Task: estimate the GW (G0W0@r2SCAN) result for Be₂CuGaTe₄ in No. 121.
Answer: QP renormalization factor Z_VBM 0.76 and quasiparticle residue at the bottom of the conduction band 0.79

Q: What does GW (G0W0@r2SCAN) give for CuMg₅O₆ in No. 12?
A: The QP renormalization factor Z_VBM is 0.70 and the quasiparticle residue at the bottom of the conduction band is 0.68.